Simulation summary

| Crystal | Space group | Case | Theory | Remark | Result |
|---|---|---|---|---|---|
| ScAuAg | P4/mmm | - | PET-OMAD-S (machine-learned potential) | - | average volume per atom 17.8 Å3/atom |
| CaAu6Ge2 | P4/mmm | - | r2SCAN | - | density 13.14 g/cm³; energy relative to competing phases 44 meV per atom; atomization energy per atom 3.61 eV/atom; D(E_F) 0.30 per eV per atom |
| Sr2Ir4ZnGa3 | P-4m2 | - | r2SCAN | - | ε_2 at 0.5 eV excluding the intraband (Drude) term 62; ε_2 at 0.75 eV excluding the intraband (Drude) term 41; ε_2 at 1 eV excluding the intraband (Drude) term 32; ε_2 at 1.25 eV excluding the intraband (Drude) term 22; ε_2 at 1.5 eV excluding the intraband (Drude) term 25; ε_2 at 2 eV excluding the intraband (Drude) term 22 |
| ZrSnSe4 | P21/m | sheet, 2 layers | LDA | - | E_vac − E_CBM 5.41 eV |
| CsLiCe2S4 | Cmcm | - | r²SCAN+rVV10 | - | formation energy relative to the convex hull 0.0 meV per atom; atomization energy per atom 5.04 eV/atom; density 4.21 g/cm³ |
| A15 elemental iron | Pm-3n | - | PBEsol | - | ħω_p (majority spin) 2.1 eV; Fermi-level DOS of majority-spin electrons 0.55 per eV per atom; majority-spin electron–phonon coupling constant λ 0.24; λ_tr (majority spin) 0.30; minority-spin plasma energy 2.1 eV; minority-spin electronic density of states N_↓(E_F) 0.17 per eV per atom |
| Cs8In6Si7O26 | Cm | - | r²SCANh | - | average volume per atom 17.1 Å3/atom |
| YCu | P6_3/mmc | - | LDA | - | electronic DOS in a window of about ±0.2 eV centered on the Fermi energy 1.195 states/eV per atom; average electron speed at the Fermi level 2.381 10⁵ m/s |
| Na2BeB2O5 | C2/c | Li on Be's site | r²SCAN with HSE06 band edges | further charges may be stable | emission FWHM at 300 K for electron capture in charge state 0 0.91 eV |
| delafossite YCuO2 | R-3m | O vacancy, in the growth that favours it most | r²SCAN with HSE06 band edges | further charges may be stable | formation energy with the Fermi level at midgap 3.97 eV |
| sapphire (aluminum(III) oxide) | - | pair made of a Ge dopant on an Al site and a La dopant on an Al site | HSE06 | - | E_bind (positive = bound) for Ge_Al[+] + La_Al[2+] ⇌ (Ge_Al–La_Al)[3+] -0.30 eV; E_bind (positive = bound) for Ge_Al[+] + La_Al[+] ⇌ (Ge_Al–La_Al)[2+] 0.01 eV; E_bind (positive = bound) for Ge_Al[+] + La_Al[0] ⇌ (Ge_Al–La_Al)[+] 0.32 eV; E_bind (positive = bound) for Ge_Al[−] + La_Al[0] ⇌ (Ge_Al–La_Al)[−] 0.27 eV |
| V3AlC | Cmcm | - | r2SCAN | - | density 5.23 g/cm³ |
| Nb3Te4 | P6_3/m | temp. 600 K | r²SCAN+rVV10 | - | median mean free path of heat carriers 18 nm; median speed of heat-carrying phonons 2.0 km/s; median lifetime of heat-carrying phonons 9.0 ps |
| Rb8Bi2Se | Immm | - | r²SCAN+rVV10 shifted to the HSE06 gap | - | long-wavelength index of refraction 2.55; ion-clamped dielectric constant 6.51; n at 589 nm 3.06; long-wavelength Δn 0.060; 589 nm birefringence 0.312; direct absorption onset at α = 1 μm⁻¹ 0.81 eV |
| Ho3CuSiS7 | P6_3 | - | r2SCAN | - | ordinary refractive index 2.646; index of refraction for c-polarized light 2.589 |
| P42/mnm NiF2(110) on Fd-3m Si(110), fit 2 | - | - | r²SCAN+rVV10 | - | work of separation 1.43 J/m²; shortest nearest-neighbor distance across the interface 1.73 angstrom; interface dipole barrier 0.786 eV |
| C7H2NBr2Cl | P2_1/m | - | r²SCAN+rVV10 | - | ω_max 3210 1/cm; average phonon wavenumber 782 1/cm; Debye temperature Θ_D based on the mean phonon frequency ⟨ω⟩ 1499 K; largest phonon band gap 917 1/cm; zero-point energy 145.4 meV per atom; isochoric specific heat capacity (298 K) 0.585 kJ/(kg K) |
| Zr5Ni2Pt3In3Sb2 | C2 | - | r2SCAN | - | enthalpy of formation -0.89 eV/atom |
| ordered Sr0.5Ca2.5Cd2 | P4/mmm | - | r2SCAN | - | average Ca Bader charge 1.20 e; average Cd Bader charge -1.51 e |
| Sr2CuCrO3S | P4/nmm | Ni substituting for Cu, 12.5% Ni | PBEsol+DMFT | - | largest local d moment surviving at long times in the paramagnet 2.888 μB; max. instantaneous d moment 3.037 μB |
| CaRu2Ga3 | P6/mmm | - | r2SCAN | - | plasma energy ħω_p 3.72 eV; rms Fermi velocity ⟨v_F²⟩^(1/2) 4.50 ×10⁵ m/s; interconnect figure of merit ρλ 18.9 ×10⁻¹⁶ Ω m²; lowest Drude plasma frequency 2.58 eV; max. plasma freq. 5.32 eV; product of bulk resistivity and mean free path (ρ_0λ) along the optimal axis 9.43 ×10⁻¹⁶ Ω m² |
| amorphous Si23.1Al7.3Ge4.1O65.5 | - | - | r²SCAN+rVV10 | a learned potential made the glass | density 2.557 g/cm³; Young's modulus (Y) 71.372 GPa; mean cation coordination number 4.017; mean bond length 1.665 angstrom; formation energy -2.836 eV/atom |
| MgZn2N2 | P-3m1 | - | r2SCAN | - | shear modulus 65.8 GPa; Young's modulus (Y) 171 GPa; negative ratio of transverse to axial strain 0.30; density 5.60 g/cm³; bulk modulus −V(∂P/∂V) 142 GPa; A^U 2.1 |
| CsRb3Cd2Sn2Te8 | P222 | - | PET-MAD-S 1.6+D3(BJ) (machine-learned potential) | - | bulk modulus B 20 GPa |